{"formula": "V₂RbSbO₈", "sg": "Pnma, no. 62", "xc": "r2SCAN", "shortest V–O distance [Å]": 1.59, "shortest Sb–O distance [Å]": 1.97, "shortest Rb–O distance [Å]": 2.82}